DFT results

[r2SCAN] Cu1 In1 Ti1 (#194): share of sunlight that a flat surface absorbs = 48 %, transmittance of daylight through a film 10 nm thick = 28 %, plasmonic quality −ε1/ε2 at 633 nm = 0.00, reflectance at 633 nm = 51 %, mean ε2 of the transitions between bands from 800 to 2500 nm = 26.5, mean absorption of a small sphere in water from 700 to 1350 nm = 5.2 μm² per μm³